Computed values

crystal, space group, system, theory, result
scheelite VScO4, -, n-type conduction, HSE06 + SOC, thermopower S with 1e+18 carriers/cm³ at 600 K -840 μV/K; thermopower S with 1e+19 carriers/cm³ at 600 K -641 μV/K; thermopower S with 1e+20 carriers/cm³ at 600 K -443 μV/K; thermopower S with 1e+21 carriers/cm³ at 600 K -248 μV/K
ordered zinc-blende Si0.5Ge0.5, -, "migration of the Ca interstitial, q = +2", HSE06, migration energy Em for 3D transport 1.57 eV
Pd12Ni3V, #123, -, r²SCAN, computed energy gap 0.00 eV
AlMo6V5, #65, -, r²SCAN, average QTAIM charge of V 0.53 e; average QTAIM charge of Mo -0.55 e; average QTAIM charge of Al 0.65 e
SrBr2, #62, n-type conduction, r2SCAN + SOC, peak τ-scaled power factor σS²/τ at 300 K 11 ×10¹⁰ W/(m K² s); peak τ-scaled power factor σS²/τ at 900 K 36 ×10¹⁰ W/(m K² s)
Ca2Sb2O2Se3, #12, n-type conduction, HSE06 + SOC, thermopower S with 1e+18 carriers/cm³ at 600 K -553 μV/K; thermopower S with 1e+19 carriers/cm³ at 600 K -365 μV/K; thermopower S with 1e+20 carriers/cm³ at 600 K -188 μV/K; thermopower S with 1e+21 carriers/cm³ at 600 K -84 μV/K
Ga4MgSc5, #123, -, r²SCAN, imaginary part of the interband dielectric function at 0.5 eV 17; imaginary part of the interband dielectric function at 0.75 eV 20; imaginary part of the interband dielectric function at 1 eV 29; imaginary part of the interband dielectric function at 1.25 eV 48; imaginary part of the interband dielectric function at 1.5 eV 40; imaginary part of the interband dielectric function at 2 eV 24
hexagonal La2O3, #164, Ti_La, DD-RSH-CAM, "ZPL for capture of a valence-band hole (initial charge state 0) 4.21 eV; dFC (hole capture, initial charge state 0) 1.58 eV; mean energy of the phonons coupled to hole capture by a centre of charge 0 72 meV; lower bound on the Huang–Rhys factor S for hole capture in charge state 0 22.0; classical hole capture barrier (q = 0) 1.09 eV; free-to-bound emission peak (radiative hole capture, initial q = 0) 2.63 eV"
I4/mmm OsAl2(101) on I41/amd HfSiO4(101), -, -, r2SCAN+rVV10, work of separation per unit area 2.38 J/m^2; shortest interatomic distance across the interface 1.80 Å; interface dipole potential 1.87 eV
Pt5GaAs, P4/mmm, "Ge substituting for As, 1 in 4", MACE-MPA-0 (machine-learned potential), ΔE_sub -0.39 eV
P63mc BeO(10-10) on R-3m CsICl2(12-32), -, -, r2SCAN+rVV10, work of separation per unit area 0.28 J/m^2; shortest interatomic distance across the interface 2.27 Å; interface dipole potential 0.44 eV
Al4Ru3, #166, -, RPA@r2SCAN, heat of formation -0.48 eV per atom